rVV10 predicts that ZrWS$_2$Te$_2$ in P3m1, #156 (P = 2 GPa) has a V/N of 23.4 Å³/atom.
r²SCAN predicts that SrMgPdSn$_2$ in P4/nmm, #129 has an EFG tensor eigenvalue V$_{zz}$ for Sr of 3.88 ×10²¹ V/m², a Sr quadrupolar asymmetry parameter η$_Q$ of 0.00, a magnitude of C$_Q$(Sr) of 28.6 MHz, a highest Sr NQR frequency of 4.77 MHz, an EFG tensor eigenvalue V$_{zz}$ for Mg of -0.44 ×10²¹ V/m² and a Mg quadrupolar asymmetry parameter η$_Q$ of 0.00.
r²SCAN gives Yb$_2$CoH$_5$ in I4mm, #107 an unsigned on-site spin magnetic moment (Yb, w/ SOC) of 0.16 μB, an unsigned on-site spin magnetic moment (Co, w/ SOC) of 0.45 μB and a total spin moment (SOC included) of 0.15 μB per formula unit.
r²SCAN gives BaTiTeO6 in P-31c (at 600 K) a median mean free path of heat carriers of 9.3 nm, a median velocity of the phonons responsible for heat conduction of 2.6 km s⁻¹ and a median heat-carrier lifetime of 4.2 ps.
r²SCAN gives Pt on Si's site next to interstitial Li in diamond cubic Si in Fd-3m (remark: at or just beyond a band edge in HSE06) a transition level ε(+2/+1) measured from the VBM of -0.10 eV.
r²SCAN predicts that Zr3Ti2In3 in P63/mcm has a shortest Ti–Ti distance of 2.83 Å, a shortest Ti–In distance of 2.91 Å and a shortest Zr–In distance of 2.93 Å.
r²SCAN gives a MgHg$_2$SSe$_2$(010) slab in Cmc2$_1$, #36 (10.9 Å thick layer) a surface electron affinity (EA) of 4.55 eV.
r²SCAN predicts that Li$_2$AlRhO$_4$ in C2/m, #12 has a m$_e$* of 1.30 m_0.
r2SCAN+rVV10 shifted to the HSE06 gap predicts that Cs4OBrF in P21/m has an E$_{onset}$ (direct absorption, α = 1/μm) of 3.12 eV, a calculated absorption onset relative to the band gap of 0.35 eV, an E$_{onset}$ (direct absorption, α = 10/μm) of 4.00 eV, a linear absorption coefficient (direct transitions, 589 nm) of 0.00 per μm and an ideal solar cell efficiency for a 0.5 μm thick absorber with direct absorption only of 3.5 %.
r²SCAN gives CaPdGaGe$_2$ in I4mm, #107 a mean net atomic charge of Ca from Bader analysis of 1.44 e, a mean net atomic charge of Pd from Bader analysis of -0.90 e, a mean net atomic charge of Ga from Bader analysis of -0.06 e and a mean net atomic charge of Ge from Bader analysis of -0.24 e.
r²SCAN predicts that YSc$_2$Ag$_2$ in P4/mbm, #127 has an EFG tensor eigenvalue V$_{zz}$ for Y of 7.30 ×10²¹ V/m², an Y quadrupolar asymmetry parameter η$_Q$ of 0.00, an EFG tensor eigenvalue V$_{zz}$ for Sc of -1.90 ×10²¹ V/m², a Sc quadrupolar asymmetry parameter η$_Q$ of 0.70, a magnitude of C$_Q$(Sc) of 10.1 MHz and a highest Sc NQR frequency of 2.06 MHz.
r²SCAN gives ScTaNi₄Ga₂ in P6̄m2, No. 187 a lattice parameter along the a axis of 4.015 Å, a c of 7.890 Å, a density ρ of 9.048 g/cm3 and an average distance from each atom to its closest neighbor of 2.462 Å.